Computed values

HSE gives Bi4Sb2Te3 in P-3m1 a calculated least direct gap of 0.52 eV and a calculated band gap with spin-orbit coupling of 0.00 eV.